According to r²SCAN, orthorhombic MnNiAs(112) surface (space group Pnma, No. 62) has a γ_surf of 1.01 J/m^2.
At the r²SCAN level, tetragonal Ti4AlBi2(100) surface (space group I4/mcm, No. 140) (terminated by half a plane of Bi over Ti, half a plane of Bi and Ti) shows a γ_surf of 1.36 J/m^2.
According to r²SCAN, rhombohedral La2MgNi16(01-11) surface (space group R3m, No. 160) has a γ_surf of 1.87 J/m^2.
At the GGA-PBEsol level, monoclinic La8Ag2Al(110) surface (space group C2/m, No. 12) (4.9 Å film) shows a γ_surf of 0.87 J/m^2.
According to PET-OMat-S (machine-learned potential), tetragonal Hf3Zn2(101) surface (space group P4/mmm, No. 123) (9.5 Å film) has a γ_surf of 1.70 J/m^2.
At the r²SCAN level, the (121) surface of CdGaAlSiAs4 (space group I-4) shows a γ_surf of 0.70 J/m^2.
At the r²SCAN level, the (510) surface of Li10Mg3Zn7N10 (space group C222) shows a γ_surf of 1.23 J/m^2.
According to r²SCAN, orthorhombic Mn2B(010) surface (space group Fddd, No. 70) (5.3 Å film) (remark: doubtful: the reference from which the result counts may be unsound) has a γ_surf of 2.10 J/m^2.
According to r²SCAN, the (110) surface of AlF3 (space group Cmcm) (remark: may be polar) has a γ_surf of 2.76 J/m^2.
According to r²SCAN+rVV10, the (1-10) surface of CaYSi2Te6 (space group P-1) has a γ_surf of 0.29 J/m^2.
According to r²SCAN, orthorhombic HfCu(111) surface (space group Cmcm, No. 63) has a γ_surf of 1.80 J/m^2.
At the r²SCAN level, the (110) surface of RuO2 (space group Pa-3) (ending in O over Ru2O2) shows a γ_surf of 1.86 J/m^2.
At the r²SCAN level, the (010) surface of Ge4Se3S (space group Pmn21) (ending in Ge2Se2 over Ge2SeS) shows a γ_surf of 0.17 J/m^2.
According to r²SCAN, tetragonal MnCoAl2(110) surface (space group P4/mmm, No. 123) (terminated by half a plane of MnCo over 2 Al) has a γ_surf of 2.27 J/m^2.
At the r²SCAN level, the (0001) surface of ZrTi2Ni9 (space group R-3m) (no spin) shows a γ_surf of 2.21 J/m^2.
According to LDA, wolframite-type GaTaO4(001) surface (9.9 Å film) (remark: doubtful: it includes the strain energy of another functional's geometry) has a γ_surf of 1.81 J/m^2.
According to LDA, tetragonal V8Co(110) surface (space group I4/mmm, No. 139) (6.2 Å film) (remark: doubtful: it includes the strain energy of another functional's geometry) has a γ_surf of 3.23 J/m^2.
At the r²SCAN level, tetragonal MgPt5Ge(100) surface (space group P4/mmm, No. 123) (terminated by half a plane of MgPt2 over Pt3Ge) shows a γ_surf of 1.92 J/m^2.
According to r²SCAN, the (21-31) surface of LiCa3RuO6 (space group R-3c) (remark: may be polar) has a γ_surf of 1.33 J/m^2.
According to r²SCAN, rhombohedral BaMg2(PO4)2(0001) surface (space group R-3, No. 148) (terminated by half a plane of Ba over O) has a γ_surf of 0.72 J/m^2.
At the r²SCAN level, hexagonal Nb2Be3Al(10-11) surface (space group P63/mmc, No. 194) shows a γ_surf of 2.63 J/m^2.
At the r²SCAN level, the (10-1) surface of BaMo3O10 (space group P21/c) (ending in 2 O over O, Mo, MoO, O, half a plane of O, Ba, O, Mo, 2 O, O, 2 O, O and Mo, pattern: 2 of 2 that end so) shows a γ_surf of 0.35 J/m^2.
According to r²SCAN, EuGe2-type CaSi2(01-12) surface has a γ_surf of 0.88 J/m^2.
According to r²SCAN+rVV10, orthorhombic Ba2SrO3(105) surface (space group Immm, No. 71) has a γ_surf of 0.67 J/m^2.
According to MACE-MPA-0 (machine-learned potential), monoclinic FeNiSe4(010) surface (space group P21/c, No. 14) (11.6 Å film) has a γ_surf of 0.45 J/m^2.
According to HISS, hexagonal BiSF(11-20) surface (space group P63mc, No. 186) (8.1 Å film) (remark: doubtful: it includes the strain energy of another functional's geometry) has a γ_surf of 0.35 J/m^2.
According to r²SCAN, cubic Fe8Co7Ni(211) surface (space group Pm-3m, No. 221) has a γ_surf of 2.80 J/m^2.
At the r²SCAN level, the (211) surface of L12 ZrPt3 (space group Pm-3m) shows a γ_surf of 2.24 J/m^2.
According to r²SCAN, orthorhombic Cd2SiO5(211) surface (space group Imm2, No. 44) (remark: may be polar) has a γ_surf of 0.89 J/m^2.
According to GGA-PBEsol, tetragonal Ta4O(100) surface (space group I4/mmm, No. 139) has a γ_surf of 2.26 J/m^2.
According to r²SCAN, the (31-1) surface of V2Mo2C3 (space group C2/m) has a γ_surf of 1.77 J/m^2.
At the r²SCAN+rVV10 level, rhombohedral ordered GeTe0.75S0.25(11-20) surface (space group R3m, No. 160) shows a γ_surf of 0.34 J/m^2.